Calculated properties

compound  symmetry  method  unit cell volume (24 atoms) [Å³]
F8HoLiMn2  I422, No. 97  PBE+U  293.8